We ran r²SCAN+rVV10 on AgZnPSe4 [I-4] and found that its cell volume is 349.3 Å³ and its number of atoms in the cell is 14.
We ran r2SCAN on WBaF8 [Cmcm] and found that its cell volume (Z = 4) is 550.4 Å³.
We ran r2SCAN on Al5Mg3BiLa12Se27 [P1] and found that its cell volume is 1276 Å³ and its number of formula units Z is 1.
We ran r2SCAN on Ni4Mn2Ba3P6 [I4/mmm] and found that its cell volume (Z = 2) is 579.3 Å³.
We ran r²SCAN+rVV10 on K3Al12O4N10 [I-42m] and found that its cell volume (Z = 4) is 1668 Å³.
When CdCs2O2 [I4/mmm] is calculated with LDA, the cell volume (Z = 2) is 254.4 Å³ and the volume per atom is 25.44 Å³.
We ran LAK on hexagonal iron germanide and found that its cell volume is 95.52 Å³, its number of atoms in the cell is 6 and its volume per atom is 15.92 Å³.
We ran r²SCAN+D3(BJ) on C14H20AgF12N2O2 [P2/c] and found that its cell volume is 978.6 Å³ and its number of formula units Z is 2.
When Ru3AlSc4 [Im-3m] is calculated with PBE, the cell volume (Z = 2) is 274.9 Å³.
We ran r²SCAN+rVV10 on Ga2In3Sb5 [C2] and found that its cell volume is 640.0 Å³ and its number of formula units Z is 2.
We ran r²SCAN+rVV10 on lithium thioantimonate [Pban] and found that its cell volume (16 atoms) is 347.2 Å³ and its volume per atom is 21.70 Å³.
We ran PBE+D3(BJ) on wurtzite CdSe [P63mc] and found that its cell volume (Z = 2) is 115.3 Å³.
We ran r²SCAN+rVV10 on Cs2ReI2Cl4 [I4/mmm] and found that its cell volume (Z = 2) is 600.1 Å³ and its volume per atom is 33.34 Å³.
We ran PET-OMAD-S+D3(BJ) (machine-learned potential) on Hg3Cd3Mg2Se8 [P222] and found that its cell volume is 431.2 Å³ and its number of formula units Z is 1.
When Rb3HCl2 [P-3m1] is calculated with r²SCAN+rVV10, the cell volume is 194.6 Å³ and the number of formula units Z is 1.
When MgI2 [P63mc] is calculated with PBE+D3(BJ), the cell volume (Z = 2) is 201.3 Å³.
We ran rigid-ion Morse (force field) on magnesium metastannate [Cm] and found that its cell volume is 224.9 Å³, its number of atoms in the cell is 20 and its volume per atom is 11.25 Å³.
When CuAuY2 [P4/mmm] is calculated with PET-MAD-S 1.6 (machine-learned potential), the cell volume is 88.41 Å³, the number of atoms in the cell is 4 and the volume per atom is 22.10 Å³.
We ran PET-OMAD-S (machine-learned potential) on ZrPbO2Se [P4mm] and found that its cell volume (Z = 1) is 95.70 Å³ and its volume per atom is 19.14 Å³.
When PdNb2 [I4/mcm] is calculated with r2SCAN, the cell volume (Z = 4) is 209.3 Å³.
When PbCa2NaSe3Br [Pmmm] is calculated with r2SCAN, the cell volume is 218.2 Å³ and the number of atoms in the cell is 8.
When ScTaAl4 [F-43m] is calculated with PBEsol, the cell volume is 393.5 Å³ and the number of formula units Z is 4.
When NaBePO4 [P21/c] is calculated with r²SCAN+rVV10, the cell volume is 311.4 Å³ and the number of atoms in the cell is 28.
We ran r2SCAN on BaZrNbSe5 [P-1] and found that its cell volume (Z = 8) is 1852 Å³ and its volume per atom is 28.94 Å³.